Computed values

Y6Si2CI6 (C2/m, #12) | DFT (LDA) | mixing enthalpy with respect to R-3m Y2CI2 and R-3m Y2SiI2 25.77 meV per atom